Simulation summary

formula & space group & method & result \\
\hline
Au$_2$Hg$_2$Y$_2$Zn & Cm, No. 8 & HSE & conventional cell volume (14 atoms) 304.8 Å³ \\
AuScTe$_3$ & Cmc2$_1$, No. 36 & rVV10 & conventional cell volume (Z = 4) 580.6 Å³; volume per atom 29.03 Å³ \\